{"formula": "ordered Ba0.75Sr0.25TiO3", "sg": "I4mm", "xc": "hybrid DFT (HSE06)", "calculated E_g^SOC [eV]": 3.32}
{"formula": "(Al0.75Y0.25)2O3", "sg": "R-3c", "case": "disordered solid solution", "xc": "hybrid DFT (HSE06)", "remark": "The cell didn't keep the structure that is given, since its atoms moved up to 1.3 Å from their sites, so its values are those of a distorted form", "calculated E_g^SOC [eV]": 6.11}
{"formula": "Mo2Ta5", "sg": "C2/m", "xc": "DFT (r2SCAN)", "calculated E_g^SOC [eV]": 0.00}
{"formula": "In8Au3Sr3", "sg": "Immm", "xc": "DFT (r2SCAN)", "calculated E_g^SOC [eV]": 0.00}
{"formula": "TaSnSe4", "sg": "C2/c", "xc": "r2SCAN+rVV10", "calculated E_g^SOC [eV]": 0.00}
{"formula": "Pd8Te2Se", "sg": "C2/m", "xc": "hybrid DFT (HSE06)", "calculated E_g^SOC [eV]": 0.00}
{"formula": "Nb2Ta2Zr", "sg": "R-3m", "xc": "DFT (r2SCAN)", "calculated E_g^SOC [eV]": 0.00}
{"formula": "ZnAuScY", "sg": "F-43m", "xc": "DFT (r2SCAN)", "calculated E_g^SOC [eV]": 0.00}